Calculated properties

vdW-DF-C09 predicts that Sc3Pt2In [P4/mmm] has a cell volume (Z = 1) of 112.7 Å³ and a volume per atom of 18.78 Å³.
PET-MAD-S 1.6 (machine-learned potential) predicts that Ti2CSi [Pmc21] has a cell volume of 94.59 Å³ and a number of formula units Z of 2.